{"compound": "LiVRuSi", "space_group": "F-43m", "method": "PET-OMat-S (machine-learned potential)", "mean atomic volume [Å³/atom]": 12.5}
{"compound": "Chevrel-phase Mo3Te4", "method": "r2SCAN+rVV10", "net spin moment [Bohr magnetons per atom]": 0.00}